First-principles data

Within r2SCAN meta-GGA, As4 Be2 Ge1 Si1 (I-4) is found to have a hole eff. mass (ab plane) of 0.33 mₑ and a mh* along c of 0.35 mₑ.

Ir1 Mg2 Pd1 (P4/mmm) was studied in r2SCAN meta-GGA, where its absorptive part of the interband relative permittivity at 0.5 eV equals 20, its absorptive part of the interband relative permittivity at 0.75 eV equals 21, its absorptive part of the interband relative permittivity at 1 eV equals 23, its absorptive part of the interband relative permittivity at 1.25 eV equals 30, its absorptive part of the interband relative permittivity at 1.5 eV equals 27 and its absorptive part of the interband relative permittivity at 2 eV equals 22.

Al1 Hf1 Mo1 (Amm2) was studied in r2SCAN meta-GGA, where its atomic volume equals 17.5 Å3/atom.

Within r2SCAN+rVV10, Fm-3m CsF(110) on R-3m LaSb5O12(10-14) is found to have a W_sep of 1.02 J/m2, a shortest interatomic distance across the interface of 2.02 Å and an interfacial dipole shift of -2.80 eV.